Compound  Symmetry  Functional  Result
Mn4AuZnN2  Amm2, no. 38  DFT (r2SCAN)  stiffness coefficient c11 226 GPa; stiffness coefficient c12 58.2 GPa; stiffness coefficient c13 59.2 GPa; stiffness coefficient c22 219 GPa; stiffness coefficient c23 66.5 GPa; stiffness coefficient c33 223 GPa
YAuTe2  Ima2, no. 46  r2SCAN+rVV10  stiffness coefficient c11 112 GPa; stiffness coefficient c12 45.1 GPa; stiffness coefficient c13 26.3 GPa; stiffness coefficient c22 106 GPa; stiffness coefficient c23 28.2 GPa; stiffness coefficient c33 63.2 GPa
Ta3VRu2  Cmmm, no. 65  DFT (r2SCAN)  stiffness coefficient c11 377 GPa; stiffness coefficient c12 215 GPa; stiffness coefficient c13 169 GPa; stiffness coefficient c22 384 GPa; stiffness coefficient c23 165 GPa; stiffness coefficient c33 424 GPa
BaSr4Mg5  P4/mmm, no. 123  DFT (r2SCAN)  stiffness coefficient c11 26.1 GPa; stiffness coefficient c12 17.0 GPa; stiffness coefficient c13 15.8 GPa; stiffness coefficient c33 26.2 GPa; stiffness coefficient c44 19.3 GPa; stiffness coefficient c66 20.9 GPa